Formula  Space group  Case  Functional  Remark  Result
ZrRhZn4  No. 216  -  r2SCAN meta-GGA  -  average volume per atom 14.7 Å^3/atom
a-Al2O3/AgCo interface  -  -  r2SCAN meta-GGA  a learned potential made the glass  vacuum work function of the separated metal slab 4.106 eV; work of separation with slabs frozen at the interface geometry 0.591 J m-2
BeCdO2  No. 122  -  r2SCAN+SOC  -  calculated Eg (direct) 2.016 eV
TmCoSn(001) surface  No. 62  outermost layer Tm, subsurface Sn  r2SCAN meta-GGA  -  vertical relaxation of surface thulium (negative towards the centre of the slab) -0.30 Å
BeZn3Se4  No. 160  -  CAM-B3LYP+SOC  -  average volume per atom 21.7 Å^3/atom
Ag2BeSiSe4  I-4  interstitial H, in the growth that favours it most  r2SCAN with HSE06 band edges  -  ΔHf (EF = E_VBM + Eg/2) 1.89 eV
Zr3Sn2Se8  C2/m  -  r2SCAN+SOC  -  hole-band spin splitting 0.00 meV; valence-band linear Rashba/Dresselhaus spin-splitting coefficient 0.00 eV Å; spin splitting of the conduction band 0.00 meV; conduction-band spin-splitting coefficient α 0.00 eV Å
La3AlO6  No. 36  Cl incorporated on the O sublattice, 4a (0, 0.45, 0.69)  r2SCAN with HSE06 band edges  further charges may be stable  ZPL position for hole capture by a center of charge -1 4.88 eV; reorganization energy for hole capture by the q = -1 defect 1.05 eV; mean phonon energy ħω for hole capture at q = -1 60 meV; lower bound on the Huang–Rhys factor S for hole capture in charge state -1 17.6; classical barrier ΔEb for non-radiative hole capture in the -1 charge state 3.46 eV; luminescence band maximum for radiative capture of a hole by the defect with charge -1 3.82 eV
Rb3K(SeO3)2  No. 164  -  r2SCAN meta-GGA  -  Vzz(K) -0.54 ×10²¹ V/m²; quadrupole asymmetry parameter for potassium 0.00; absolute value of the nuclear quadrupole coupling constant of potassium 0.783 MHz; highest-frequency K NQR line 0.392 MHz; Vzz(Se) -32.4 ×10²¹ V/m²; quadrupole asymmetry parameter for selenium 0.00
BaAgSn  P4/nmm  -  PET-OMat-S (machine-learned potential)  -  elastic constant C44 9.77 GPa; Voigt-Reuss-Hill Poisson ratio ν_VRH 0.320; polycrystalline longitudinal sound velocity 2.762 km s⁻¹; transverse elastic wave velocity in the polycrystal 1.420 km s⁻¹; Debye temperature ΘD from the average sound velocity 148.5 K
BaZnSnS4  No. 43  missing Zn atom, at (0.07, 0.13, 0.21) on the 16b Wyckoff position  r2SCAN+rVV10 with HSE06 band edges  further charges may be stable  emission FWHM at room temperature for electron capture in charge state -1 0.43 eV
Au3NbSe2Te2  No. 35  -  HSE06 hybrid DFT  -  min. optical phonon freq. at Γ (imag. as negative) 34.92 cm-1
Gd(SH)S  No. 11  -  r2SCAN meta-GGA  -  electron effective mass at 3° from the a axis 1.2 m0; electron effective mass along a direction 3° from the reciprocal axis c* 1.7 m0; electron effective mass along [010] 1.7 m0
TaPt2  No. 71  6 GPa  HSE06 hybrid DFT  -  D(E) averaged from about 0.2 eV below to about 0.2 eV above EF 0.403 states/eV per atom; average Fermi velocity 7.692 10⁵ m/s
Y10Si3Se7  No. 12  -  r2SCAN meta-GGA  -  plasma frequency 3.91 eV; Fermi velocity vF (rms) 6.81 ×10⁵ m/s; figure of merit ρ0λ 22.6 ×10⁻¹⁶ Ω m²; min. plasma freq. 3.66 eV; Drude plasma energy (maximum over directions) 4.10 eV; ρλ product along the best axis 20.7 ×10⁻¹⁶ Ω m²
CrRhIr3  No. 8  -  r2SCAN meta-GGA  -  plasma frequency 4.53 eV; Fermi velocity vF (rms) 3.59 ×10⁵ m/s; figure of merit ρ0λ 9.64 ×10⁻¹⁶ Ω m²; min. plasma freq. 3.93 eV; Drude plasma energy (maximum over directions) 5.22 eV; ρλ product along the best axis 7.82 ×10⁻¹⁶ Ω m²
Pt2ZnAl  I4/mmm  -  r2SCAN meta-GGA  -  density of states at the Fermi energy including spin-orbit interaction 0.21 per eV per atom; spin-orbit-corrected cohesive energy E_coh 4.66 eV atom⁻¹
C2HN3  Cmc21  -  r2SCAN meta-GGA  -  E_f 0.25 eV atom⁻¹
NiPd7In2Al2  No. 6  -  r2SCAN+rVV10  -  E_f -0.61 eV atom⁻¹
Sc2SiS  No. 63  neutral missing S atom, under sulfur-rich conditions  r2SCAN meta-GGA  -  formation energy of the unrelaxed defect 4.68 eV; net moment change 0.0 μ_B
Rb2NpPuS4  P2/m  -  r2SCAN+rVV10  -  Nv at room temperature 4.2e+19 per cm³; E(VB) − E(VB−1) in the spin channel of the valence-band maximum 0.32 eV; energy distance to the opposite-spin VBM 2.28 eV
Hf2TiPt9  P4/mmm  -  r2SCAN meta-GGA  -  density of states at the Fermi energy including spin-orbit interaction 0.11 per eV per atom; spin-orbit-corrected cohesive energy E_coh 6.29 eV atom⁻¹
ordered Mg0.25Cd0.75Te(110) surface  No. 215  outermost layer Cd2Te2, subsurface MgCdTe2, from the bulk band edges  HSE06 hybrid DFT  -  valence band maximum below the vacuum level 5.97 eV
Hf2W3C5  No. 194  -  r2SCAN meta-GGA  -  E_f -0.46 eV atom⁻¹
rock-salt YN  No. 225  missing Y atom, at the chemical potential limit most favorable to the defect  r2SCAN with HSE06 band edges  -  ΔHf (EF = E_VBM + Eg/2) 6.49 eV
LiCaPaF8  No. 82  -  r2SCAN meta-GGA  -  E(VB) − E(VB−1) 0.13 eV
Mg2CdTe3(010) surface  No. 9  -  r2SCAN+rVV10  -  specific surface energy 0.42 J m-2
CeGdZn2As2O2  No. 99  -  r2SCAN meta-GGA  -  density-of-states mass of conduction electrons 0.39 m0; conduction-band effective DOS at room temperature 6.1e+18 per cm³; CB1–CB2 separation within the CBM spin channel 0.59 eV; absolute energy difference between the majority- and minority-spin conduction band edges 0.17 eV; hole effective mass 13 m0; m*_DOS,h 8.2 m0
Pt2Pd2Ni5(001) surface  No. 12  t_film = 11.0 Å  PET-OMat-S (machine-learned potential)  -  specific surface energy 1.75 J m-2
amorphous Ga18As6Te76  -  -  r2SCAN+rVV10  a learned potential made the glass; this method failed its lab check; its conductivities tend to be low  κAF at 600 K 0.130 W/(m K)
Sr3Fe2O5(110) surface  No. 65  outermost layer half a layer of Sr, subsurface O, Sr and O, from the bulk band edges  r2SCAN+U  -  valence band maximum below the vacuum level 2.53 eV
In5As3Se3  Pmm2  -  G0W0 from r2SCAN  -  Nv*K* (holes, G_0W_0) 2.3; hole mass mh at the G_0W_0 level (min. over directions) 0.41 m0; assured G₀W₀ valence-band complexity factor 2.3; assured valence-band density of states effective mass in the G0W0 approximation 1.87 m0